DFT results

[PET-MAD-S 1.6 (machine-learned potential)] KNbF6 [Fm-3m]: cell volume V (Z = 4) = 751.1 Å³
[DFT-HSE06] LaZnPS [R-3m]: cell volume V (hexagonal axes, 24 atoms) = 559.2 Å³
[SevenNet-0 (machine-learned potential)] CuAu-ordered Ga0.5In0.5Sb: cell volume V (4 atoms) = 133.1 Å³, volume per atom = 33.29 Å³
[SevenNet-l3i5 (machine-learned potential)] BaSr2Fe2PbO9 [P-3m1]: cell volume V = 203.0 Å³, number of atoms in the cell = 15, volume per atom = 13.53 Å³
[DFT-r2SCAN] SrZnGaN [P4/nmm]: cell volume V (8 atoms) = 145.4 Å³
[DFT-PBEsol] BeZn3Te4 [I-42m]: cell volume V = 421.7 Å³, number of formula units Z = 2
[r2SCAN+U+rVV10] KFe3Cl12 [R3c]: cell volume V (hexagonal axes, Z = 6) = 3116 Å³
[DFT-PBE] PaUV [P63/mmc]: cell volume V (Z = 2) = 112.7 Å³